At the r²SCAN+rVV10 level, I4/mmm Ba2PbO4(001) on F-43m InAs(100) shows a work of separation of 0.94 J/m², a shortest distance across of 2.12 Å and an interface dipole of -2.22 eV.
At the r²SCAN+U level, monoclinic V4HgCl8 (C2/m, No. 12) shows a volume of 23.0 Å³ per atom.
According to r2SCAN, monoclinic GaZn5Cu4 (C2/m, No. 12) has a resistivity times mean free path along worst axis of 14.9 ×10⁻¹⁶ Ω m².
At the HSE06 level, monoclinic CaSr2F7 (C2/m, No. 12) shows a sizes of the largest moments within atomic spheres (F) of 0.77 μB.
According to r2SCAN, tetragonal Mn2HoGe2 (I4/mmm, No. 139) has a mean Bader basin volume (Ho) of 17.0 Å³, a mean Bader basin volume (Mn) of 13.9 Å³ and a mean Bader basin volume (Ge) of 22.2 Å³.
At the r2SCAN level, orthorhombic AgLaCaSi3 (Fmmm, No. 69) shows a volume of 22.2 Å³ per atom.
According to r2SCAN, YMg5Pd6 (P2/m) has a formation energy of -0.73 eV per atom.
According to r²SCAN+rVV10, KCaDyCl6 (P-31c) has a volume of 30.4 Å³ per atom.